Calculated properties

When AlCoCrB2 (Amm2, #38) is calculated with r2SCAN, the shear modulus is 141 GPa, the Young's modulus is 342 GPa, the Poisson ratio is 0.21, the density is 5.72 g/cm³, the hydrostatic bulk modulus is 196 GPa and the universal anisotropy index is 0.17. When Cu2BaGe (P63/mmc, #194) is calculated with r2SCAN, the shear modulus is 24.4 GPa, the Young's modulus is 64.4 GPa, the Poisson ratio is 0.32, the density is 6.34 g/cm³, the hydrostatic bulk modulus is 57.4 GPa and the universal anisotropy index is 3.2.